trigonal TiSiC<sub>2</sub> (P3m1, No. 156) was studied in DFT (PBEsol) (remark: doubtful), where its static dielectric constant equals 23.3.

tetragonal Zn<sub>2</sub>PI (I-42d, No. 122) was studied in r2SCAN+rVV10, where its static dielectric constant equals 11.7.

tetragonal Ba<sub>2</sub>ZrSnO<sub>6</sub> (P4/mmm, No. 123) (-1.2% biaxial strain parallel to (110)) was studied in DFT (PBEsol), where its static dielectric constant equals 29.2.

Within DFT (PBEsol), InScO3 (P3m1) is found to have a static dielectric constant of 24.3.

Within DFT (PBE), tetragonal Sr<sub>2</sub>TiSnO<sub>6</sub> (I4/m, No. 87) (at 4 GPa) is found to have a static dielectric constant of 30.1.

cubic Ce<sub>3</sub>HfO<sub>8</sub> (Pm-3m, No. 221) was studied in DFT (PBE), where its static dielectric constant equals 43.0.

Within PBE+D3(BJ), hexagonal ordered W<sub>0.5</sub>Mo<sub>0.5</sub>S<sub>2</sub> (P-6m2, No. 187) (+1.5% biaxial strain parallel to (0001)) is found to have a static dielectric constant of 12.5.

Within DFT (PBEsol), cubic Cs<sub>2</sub>NbSbO<sub>6</sub> (Fm-3m, No. 225) is found to have a static dielectric constant of 43.7.

rhombohedral CaMg<sub>2</sub>TeO<sub>6</sub> (R3, No. 146) was studied in r2SCAN meta-GGA, where its static dielectric constant equals 9.9.

vacancy-ordered double perovskite Cs<sub>2</sub>TeCl<sub>6</sub> was studied in DFT (PBEsol), where its static dielectric constant equals 7.5.

Within DFT (PBE), monoclinic InGa<sub>5</sub>P<sub>6</sub> (Cm, No. 8) (-1.5% biaxial strain parallel to (001)) (remark: doubtful) is found to have a static dielectric constant of 13.1.

Within DFT (PBE), tetragonal ordered Rb<sub>0.5</sub>K<sub>0.5</sub>Cl (P4/mmm, No. 123) (under uniaxial strain of +1% in the [100] direction) is found to have a static dielectric constant of 6.2.

Within r2SCAN meta-GGA, rhombohedral K<sub>2</sub>ScReO<sub>6</sub> (R-3m, No. 166) is found to have a static dielectric constant of 28.3.

β-GaN was studied in DFT (PBE), where its static dielectric constant equals 11.0. Experimentally, it has a static permittivity of 9.4 (zincblende, 300 K).

defect chalcopyrite HgAl2Se4 (I-4) was studied in DFT (PBEsol), where its static dielectric constant equals 11.5.

Within r2SCAN+rVV10, hexagonal LiCaP (P6<sub>3</sub>/mmc, No. 194) is found to have a static dielectric constant of 29.2.

2H-WSe2 (P63/mmc) (+3.6% biaxial strain in the (0001) plane, other dimensions held) was studied in PBE+D3(BJ) (remark: doubtful), where its static dielectric constant equals 13.4. As measured, unstrained WSe2 (P63/mmc) has a static permittivity of 9 (along c).

Within DFT (PBEsol), BaNbO2N (P4mm) is found to have a static dielectric constant of 51.0.

ZnGeN2 (R-3m) was studied in DFT (PBEsol) (remark: doubtful), where its static dielectric constant equals 57.1.

Within DFT (PBE), monoclinic Sc<sub>3</sub>Al<sub>2</sub>GaN<sub>6</sub> (C2/m, No. 12) is found to have a static dielectric constant of 38.5.

Within DFT-LDA, cubic CsBr (Fm-3m, No. 225) (in the CsI lattice) is found to have a static dielectric constant of 8.5. In the lab, unstrained CsBr (CsCl structure, Pm-3m) shows a static permittivity of 6.45 (75 K).

Within r2SCAN meta-GGA, huntite-type HoAl<sub>3</sub>(BO<sub>3</sub>)<sub>4</sub> is found to have a static dielectric constant of 10.1.

Within r2SCAN+rVV10, trigonal Zr<sub>2</sub>(CN<sub>2</sub>)N<sub>2</sub> (P-3m1, No. 164) is found to have a static dielectric constant of 17.6.

rhombohedral ordered ZnS<sub>0.6</sub>Se<sub>0.4</sub> (R3m, No. 160) was studied in DFT (PBEsol), where its static dielectric constant equals 9.5.